DFT results

K2NaInP2 (Ibam) / HSE06 / calculated energy band gap: 1.8 eV
cubic perovskite CdCsF3 / HSE06 / calculated energy band gap: 5.4 eV